Simulation summary

Ba2InOsO6 (space group No. 225) | DFT (r2SCAN) | vibrational entropy (50 K): 20 J/(mol K) | vibrational entropy (100 K): 73 J/(mol K) | vibrational entropy (200 K): 173 J/(mol K) | vibrational entropy (298 K): 250 J/(mol K) | vibrational entropy (600 K): 406 J/(mol K) | vibrational entropy (1000 K): 530 J/(mol K)
Cu2ZnHfS4 (space group I-42m) | DFT (r2SCAN) | vibrational entropy (50 K): 39.2 J/(mol K) | vibrational entropy (100 K): 99.2 J/(mol K) | vibrational entropy (200 K): 196.0 J/(mol K) | vibrational entropy (298 K): 264.8 J/(mol K) | vibrational entropy (600 K): 397.6 J/(mol K) | vibrational entropy (1000 K): 498.4 J/(mol K)